Simulation summary

When hexagonal LiNaS (P6₃/mmc, #194) is calculated with PBE, the conventional cell volume (Z = 2) is 108.3 Å³. When LiAsF6 (R-3) is calculated with PBE, the conventional cell volume (hexagonal axes, Z = 3) is 307.2 Å³. We ran r2SCAN on orthorhombic ZnCdBa (Pnma, #62) and found that its conventional cell volume is 345.6 Å³, its number of formula units Z is 4 and its volume per atom is 28.80 Å³. We ran PBEsol on L12 Ni₃Ge (Pm3̄m, #221) and found that its conventional cell volume is 43.80 Å³ and its number of formula units Z is 1. When tetragonal RuPdCaGe₂ (I4̄m2, #119) is calculated with rMS-RPBEl, the conventional cell volume is 183.1 Å³ and the number of formula units Z is 2. We ran MACE-MPA-0 (machine-learned potential) on trigonal NbCaAsO₆ (P312, #149) and found that its conventional cell volume is 117.0 Å³ and its number of formula units Z is 1. When triclinic HfBaSe₃ (P1̄, #2) is calculated with PBEsol, the conventional cell volume (10 atoms) is 274.0 Å³. When cubic K₃SbBr₆ (Fm3̄m, #225) is calculated with r2SCAN, the conventional cell volume is 1606 Å³ and the number of formula units Z is 4. When monoclinic Sn₂CdAg₂Au₄ (Cm, #8) is calculated with r2SCAN, the conventional cell volume (Z = 2) is 357.9 Å³ and the volume per atom is 19.88 Å³. When cubic GdAgRb₂F₆ (Fm3̄m, #225) is calculated with r2SCAN, the conventional cell volume (Z = 4) is 775.6 Å³ and the volume per atom is 19.39 Å³. When rhombohedral Al₂Ga₃Sb₅ (R3m, #160) is calculated with PBE+rVV10L, the conventional cell volume (hexagonal axes) is 890.9 Å³ and the number of formula units Z is 3. When W4Nb (P-1) is calculated with r2SCAN+SOC, the conventional cell volume (5 atoms) is 81.29 Å³. We ran r2SCAN on monoclinic TcO(SO₄)·H₂O (C2, #5) and found that its conventional cell volume is 459.2 Å³ and its number of formula units Z is 4. We ran r2SCAN+D3(BJ)-ATM on In5GaS8 (I-4) and found that its conventional cell volume is 644.2 Å³ and its number of formula units Z is 2. We ran r2SCAN+rVV10 on trigonal CrPrTeO₆ (P3̄1c, #163) and found that its conventional cell volume (18 atoms) is 235.6 Å³. When SnGeSi14 (P-42m) is calculated with PBE, the conventional cell volume (16 atoms) is 343.0 Å³. When trigonal Al₃NPAs (P3m1, #156) is calculated with TPSS, the conventional cell volume (Z = 1) is 106.6 Å³ and the volume per atom is 17.77 Å³. When cubic Pd₁₂CaB₄ (Im3̄, #204) is calculated with r2SCAN, the conventional cell volume is 481.4 Å³ and the number of atoms in the cell is 34. When CrHf7N4 (Pm) is calculated with PBEsol, the conventional cell volume is 171.5 Å³ and the number of formula units Z is 1. When rhombohedral BiTiSr₂Se₆ (R3̄, #148) is calculated with PBEsol, the conventional cell volume (hexagonal axes, Z = 3) is 816.5 Å³. We ran r2SCAN on monoclinic Al₇InN₈ (Cm, #8) and found that its conventional cell volume is 351.7 Å³ and its number of formula units Z is 2. We ran WC on β-nickel diarsenide and found that its conventional cell volume (Z = 2) is 98.14 Å³. When cubic SiSn (Pm3̄m, #221) is calculated with PBE, the conventional cell volume is 42.55 Å³ and the number of formula units Z is 1. We ran PBEsol on tetragonal Pd₅YP (P4/mmm, #123) and found that its conventional cell volume is 110.7 Å³ and its number of atoms in the cell is 7.